r²SCAN run on zinc manganese chromium sulfide (ZnMnCr4S8) [F-43m] finished: nearest-neighbour bond length d(Zn–S) = 2.35 Å, nearest-neighbour bond length d(Mn–S) = 2.37 Å, nearest-neighbour bond length d(Cr–S) = 2.40 Å
r²SCAN run on scandium nickel phosphide (ScNi2P2) [P4/nmm] finished: nearest-neighbour bond length d(Ni–P) = 2.18 Å, nearest-neighbour bond length d(Sc–P) = 2.92 Å
r²SCAN run on yttrium scandium oxide (Y3ScO6) [Cmc21] finished: nearest-neighbour bond length d(Sc–O) = 1.98 Å, nearest-neighbour bond length d(Y–O) = 2.23 Å
r²SCAN run on Y-Rh-Au-Al compound Y2RhAuAl4 [Amm2] finished: nearest-neighbour bond length d(Rh–Al) = 2.54 Å, nearest-neighbour bond length d(Au–Al) = 2.61 Å, nearest-neighbour bond length d(Y–Rh) = 2.88 Å, nearest-neighbour bond length d(Y–Au) = 2.93 Å
r²SCAN run on zirconium copper phosphide (ZrCuP) [I4/mmm] finished: nearest-neighbour bond length d(Cu–P) = 2.53 Å, nearest-neighbour bond length d(Zr–P) = 2.65 Å
r²SCAN run on TiNi2Zn3 [Fd-3m] finished: nearest-neighbour bond length d(Ti–Ni) = 2.39 Å, nearest-neighbour bond length d(Ni–Zn) = 2.51 Å
r²SCAN+rVV10 run on C6H4Cl8N2P4 [P21/c] finished: nearest-neighbour bond length d(C–H) = 1.08 Å, d_NN(C–C) = 1.39 Å, nearest-neighbour bond length d(C–N) = 1.43 Å, nearest-neighbour bond length d(P–N) = 1.71 Å, nearest-neighbour bond length d(P–Cl) = 2.06 Å
r²SCAN run on Sr-Ag-Ga compound SrAg4Ga2 [P42/mnm] finished: nearest-neighbour bond length d(Ag–Ga) = 2.68 Å, nearest-neighbour bond length d(Sr–Ga) = 3.28 Å
r²SCAN+U run on gadolinium chromium oxide (GdCrO4) [I4122] finished: nearest-neighbour bond length d(Cr–O) = 1.70 Å, nearest-neighbour bond length d(Gd–O) = 2.35 Å
r²SCAN+U run on strontium vanadium molybdenum oxide (Sr2VMoO6) [Pmmm] finished: nearest-neighbour bond length d(V–O) = 1.85 Å, nearest-neighbour bond length d(Mo–O) = 1.89 Å, nearest-neighbour bond length d(Sr–O) = 2.73 Å
r²SCAN run on Ti8C2N [C2/m] finished: nearest-neighbour bond length d(Ti–C) = 2.03 Å, nearest-neighbour bond length d(Ti–N) = 2.04 Å
r²SCAN+rVV10 run on potassium neptunium iodide (K2NpI6) [R-3] finished: nearest-neighbour bond length d(Np–I) = 3.00 Å, nearest-neighbour bond length d(K–I) = 3.50 Å
r²SCAN run on lanthanum palladium antimonide (LaPd2Sb) [R-3m] finished: nearest-neighbour bond length d(Pd–Sb) = 2.75 Å, nearest-neighbour bond length d(La–Pd) = 3.01 Å
r²SCAN+rVV10 run on C8H7ClO2Ru [P21/c] finished: nearest-neighbour bond length d(H–C) = 1.08 Å, nearest-neighbour bond length d(C–O) = 1.15 Å, d_NN(C–C) = 1.42 Å, nearest-neighbour bond length d(Ru–C) = 1.86 Å, nearest-neighbour bond length d(Ru–Cl) = 2.41 Å
r²SCAN run on Sc-Mg-Pd compound Sc3MgPd4 [R-3m] finished: nearest-neighbour bond length d(Sc–Pd) = 2.77 Å, nearest-neighbour bond length d(Mg–Pd) = 2.85 Å
r²SCAN run on molybdenum oxide (MoO3) [Pna21] finished: nearest-neighbour bond length d(Mo–O) = 1.73 Å
r²SCAN+U run on calcium bismuth iron oxide (Ca2BiFeO6) [C2/m] finished: nearest-neighbour bond length d(Fe–O) = 2.00 Å, nearest-neighbour bond length d(Bi–O) = 2.09 Å, nearest-neighbour bond length d(Ca–O) = 2.32 Å
r²SCAN run on K3Sm(PO4)2 [P21/m] finished: nearest-neighbour bond length d(P–O) = 1.53 Å, nearest-neighbour bond length d(Sm–O) = 2.31 Å, nearest-neighbour bond length d(K–O) = 2.62 Å
r²SCAN+rVV10 run on Y3Sb2As [P-3m1] finished: nearest-neighbour bond length d(Y–As) = 2.94 Å, nearest-neighbour bond length d(Y–Sb) = 3.07 Å
r²SCAN+U run on zinc nickel oxide (ZnNi2O4) [P1] finished: nearest-neighbour bond length d(Ni–O) = 1.87 Å, nearest-neighbour bond length d(Zn–O) = 1.94 Å
r²SCAN+U+rVV10 run on Co3(AsO4)2·8H2O [C2/m] finished: nearest-neighbour bond length d(H–O) = 0.98 Å, nearest-neighbour bond length d(As–O) = 1.69 Å, nearest-neighbour bond length d(Co–O) = 2.02 Å
r²SCAN+rVV10 run on GeS [P4/nmm] finished: nearest-neighbour bond length d(Ge–S) = 2.40 Å
r²SCAN+U run on InTiF5 [Immm] finished: nearest-neighbour bond length d(Ti–F) = 1.84 Å, nearest-neighbour bond length d(In–F) = 2.64 Å
r²SCAN run on V3Zn [Cmmm] finished: d_NN(V–V) = 2.53 Å, d_NN(Zn–Zn) = 2.53 Å